With r2SCAN+rVV10, we obtain for monoclinic CoTh2I2 (C2/m) a cell volume (10 atoms) of 319.2 Å³.
Calculations on orthorhombic CoAl5 (Pmmm) with PET-OMat-S (machine-learned potential) yield a unit cell volume (Z = 1) of 87.90 Å³.